Computed values

Crystal; Symmetry; Method; Magnetic moment [μB/formula unit]
Zn5Te4S; R3m; HSEsol; 0.00